{"compound": "ScHfRh2", "space_group": "Fm-3m", "method": "r²SCAN", "√⟨v_F²⟩ [10⁵ m/s]": 5.40, "ωp (E ∥ a) [eV]": 5.86, "intraband plasma frequency for b-axis polarisation [eV]": 5.86, "c-axis plasma frequency [eV]": 5.86}
{"compound": "Y3O2Cl", "space_group": "P63/mmc, #194", "method": "r²SCAN", "√⟨v_F²⟩ [10⁵ m/s]": 3.45, "ωp (E ∥ a) [eV]": 1.74, "intraband plasma frequency for b-axis polarisation [eV]": 1.74, "c-axis plasma frequency [eV]": 1.28}
{"compound": "CaCu4P2", "space_group": "P42/mnm, #136", "method": "r²SCAN", "√⟨v_F²⟩ [10⁵ m/s]": 5.52, "ωp (E ∥ a) [eV]": 2.45, "intraband plasma frequency for b-axis polarisation [eV]": 2.45, "c-axis plasma frequency [eV]": 3.93}
{"compound": "NaBiInF6", "space_group": "F-43m, #216", "method": "r²SCAN", "√⟨v_F²⟩ [10⁵ m/s]": 4.13, "ωp (E ∥ a) [eV]": 2.49, "intraband plasma frequency for b-axis polarisation [eV]": 2.49, "c-axis plasma frequency [eV]": 2.49}